Task: estimate the r2SCAN meta-GGA result for monoclinic CrAlGa2S6 in C2/c (at 600 K).
Answer: κL,a 2.5 W/m-K, κL along b 2.8 W/m-K and lattice thermal conductivity along the c axis 3.8 W/m-K

Task: estimate the r2SCAN meta-GGA result for Pt2SeS in P4/mmm.
Answer: formation energy per atom -0.02 eV/atom

Q: What does r2SCAN meta-GGA give for monoclinic Zr2Li3NaS6 in C2/m?
A: The electron occupation of the 4d subshell per zirconium atom is 2.6, the electron occupation of the 3p subshell per sulfur atom is 4.9 and the VBM-referenced center of mass of the occupied S 3p partial DOS is -1.88 eV.

Task: estimate the HSE06 hybrid DFT result for tetragonal IrSrNa2O4 in I-4m2.
Answer: calculated Eg^dir 2.45 eV

Q: What does r²SCAN+rVV10 give for Cs3Ba2USe6 in C2/m?
A: The max. phonon frequency is 192 cm-1, the highest longitudinal-optic mode frequency at the Brillouin zone centre is 190 cm-1, the average phonon wavenumber is 96 cm-1, the Debye temperature from the first moment of the phonon density of states is 185 K, the largest phonon band gap is 12 cm-1 and the zero-point energy (ZPE) is 17.9 meV per atom.

Q: What does r²SCAN+rVV10 give for triclinic C10H16N2O8Pd in P1?
A: The conduction-band effective mass 7° off the ac-plane normal is 11 m₀.

Task: estimate the r²SCAN+SOC result for monoclinic tantalum diarsenide (TaAs2) in C2/m (remark: The undoped crystal's own electrons and holes change the coefficient by 10 μV/K or more up to 10²⁰ per cm³ at 300 K, up to 10²⁰ at 600 K and up to 10²¹ at 900 K, and the second set's often at heavier doping and lower temperature too. Those values, of which some even have their sign reversed, hang on the overlap, and on giving electrons and holes the same relaxation time. r2SCAN can close a real gap. HSE06 gives these bands no gap).
Answer: Seebeck coefficient S of the undoped material at 300 K 2 μV/K, Seebeck coefficient S of the undoped material at 600 K -15 μV/K and Seebeck coefficient S of the undoped material at 900 K -25 μV/K

Q: What does HSE06 hybrid DFT give for YPa2O6 in Immm?
A: The calculated bandgap Eg for a single spin orientation is 5.27 eV.